crystal  space group  functional  result
TaNb14In  P4/mmm, tetragonal  r2SCAN meta-GGA  shortest Nb–Nb bond length 2.80 Å; Ta–Nb nearest-neighbor distance 2.85 Å; Nb–In nearest-neighbor distance 2.95 Å
Cs2TcBr6  Fm-3m, cubic  r2SCAN+rVV10  Tc–Br nearest-neighbor distance 2.53 Å; Cs–Br nearest-neighbor distance 3.76 Å
Fe5B2P  I4/mcm, tetragonal  r2SCAN meta-GGA  shortest B–B bond length 1.81 Å; Fe–B nearest-neighbor distance 2.15 Å; Fe–P nearest-neighbor distance 2.34 Å
C12H16Te2  P2_1, monoclinic  r2SCAN+rVV10  C–H nearest-neighbor distance 1.09 Å; shortest C–C bond length 1.21 Å; C–Te nearest-neighbor distance 2.03 Å
C10H16CuIN4Se2  C2/c, monoclinic  r2SCAN+rVV10  H–C nearest-neighbor distance 1.08 Å; N–C nearest-neighbor distance 1.35 Å; C–Se nearest-neighbor distance 1.87 Å; Cu–Se nearest-neighbor distance 2.31 Å; Cu–I nearest-neighbor distance 2.55 Å
Cu2CdGeTeS3  Cm, monoclinic  r2SCAN meta-GGA  Ge–S nearest-neighbor distance 2.27 Å; Cu–S nearest-neighbor distance 2.29 Å; Cd–S nearest-neighbor distance 2.55 Å; Ge–Te nearest-neighbor distance 2.56 Å
C22H14O  P-1  r2SCAN+rVV10  C–H nearest-neighbor distance 1.08 Å; shortest C–C bond length 1.36 Å; C–O nearest-neighbor distance 1.37 Å
Y6NiIr5  Cmmm  r2SCAN meta-GGA  Y–Ir nearest-neighbor distance 2.94 Å; Y–Ni nearest-neighbor distance 2.95 Å
Na2SrVO(PO4)2  Pnma, orthorhombic  r2SCAN+U  P–O nearest-neighbor distance 1.52 Å; V–O nearest-neighbor distance 1.61 Å; Na–O nearest-neighbor distance 2.26 Å; Sr–O nearest-neighbor distance 2.40 Å
Sc3AuN  Pm-3m, cubic  r2SCAN meta-GGA  Sc–N nearest-neighbor distance 2.19 Å; Sc–Au nearest-neighbor distance 3.10 Å
Na3U2TaN6  C2/m  r2SCAN meta-GGA  Ta–N nearest-neighbor distance 2.14 Å; U–N nearest-neighbor distance 2.26 Å; Na–N nearest-neighbor distance 2.56 Å
Mg4PdGa3  Pmm2, orthorhombic  r2SCAN meta-GGA  Pd–Ga nearest-neighbor distance 2.57 Å; shortest Ga–Ga bond length 2.63 Å; Mg–Pd nearest-neighbor distance 2.70 Å; Mg–Ga nearest-neighbor distance 2.75 Å
NpTa3O10  Fddd, orthorhombic  r2SCAN meta-GGA  Ta–O nearest-neighbor distance 1.84 Å; Np–O nearest-neighbor distance 1.85 Å
LiMgSbO4  Imma, orthorhombic  r2SCAN meta-GGA  Sb–O nearest-neighbor distance 1.94 Å; Li–O nearest-neighbor distance 1.99 Å; Mg–O nearest-neighbor distance 2.07 Å
TiCuZn  P4/nmm, tetragonal  r2SCAN meta-GGA  Cu–Zn nearest-neighbor distance 2.52 Å; Ti–Cu nearest-neighbor distance 2.67 Å
MgMn6GaGe5  Cm, monoclinic  r2SCAN meta-GGA  Mn–Ge nearest-neighbor distance 2.50 Å; Ga–Ge nearest-neighbor distance 2.59 Å; Mg–Ga nearest-neighbor distance 2.72 Å